Compound; Symmetry; Case; Method; Remark; Result
F-43m InP(110) on F-43m BeTe(110); -; -; r²SCAN+rVV10 with HSE06 band edges; -; "valence offset (film less substrate) -0.114 eV; conduction offset (film less substrate) -1.12 eV"
scandium(III) bromide; R-3, no. 148; at 300 K; r²SCAN+rVV10; -; "median free path (heat carriers) 16 nm; median speed (heat carriers) 1.6 km/s; median lifetime (heat carriers) 9.3 ps"
CoLaSi3; I4mm, no. 107; -; r²SCAN; -; "highest mode slope 4.7 cm-1/GPa; highest mode Gruneisen parameter 1.61; least Gruneisen parameter of modes from 50 cm-1 1.42; bulk modulus 120 GPa"
thortveitite-type dimanganese diphosphate; C2/m, no. 12; -; revPBE+D3; "D3 may have made this false; in its own antiferromagnetic order"; net magnetic moment 0.00 μB per atom